{"formula": "Li2MnZr2I12", "sg": "P312", "xc": "r2SCAN+rVV10", "conventional cell volume (17 atoms) [Å³]": 582.4}
{"formula": "AlMo5Nb6", "sg": "Immm, orthorhombic", "xc": "SOGGA11", "unit cell volume [Å³]": 397.1, "number of formula units Z": 2}
{"formula": "In3Se4V", "sg": "I-43m, cubic", "xc": "r2SCAN", "cell volume [Å³]": 452.0, "number of formula units Z": 2}
{"formula": "CuHg2BS4", "sg": "I-4", "xc": "PET-OMat-S (machine-learned potential)", "conventional cell volume [Å³]": 314.6, "number of formula units Z": 2}
{"formula": "MgPt6Ta", "sg": "Fm-3m, cubic", "xc": "r2SCAN", "cell volume (32 atoms) [Å³]": 490.6}
{"formula": "Co6HfSi6Zr2", "sg": "C2/m, monoclinic", "xc": "SevenNet-l3i5 (machine-learned potential)", "unit-cell volume (Z = 2) [Å³]": 405.4}
{"formula": "GaLa4Mg3", "sg": "R-3m, rhombohedral", "xc": "PBEsol", "volume of the unit cell (hexagonal axes) [Å³]": 683.4, "number of atoms in the cell": 24}
{"formula": "Ba3Lu2O5Te", "sg": "P4/mmm, tetragonal", "xc": "PBEsol", "unit-cell volume (11 atoms) [Å³]": 217.9}
{"formula": "Ta3Mo3Al2C4", "sg": "P3m1", "xc": "PET-MAD-S 1.6 (machine-learned potential)", "cell volume (12 atoms) [Å³]": 154.5}
{"formula": "CuTi3", "sg": "Pm-3n, cubic", "xc": "PBEsol", "cell volume (8 atoms) [Å³]": 119.3}
{"formula": "DyLiS2", "sg": "P-3m1, trigonal", "xc": "vdW-DF3-opt2", "unit cell volume (Z = 1) [Å³]": 80.72}
{"formula": "CuNb3O8", "sg": "P21/c, monoclinic", "xc": "r2SCAN+rVV10", "unit cell volume (Z = 4) [Å³]": 548.6, "volume per atom [Å³]": 11.43}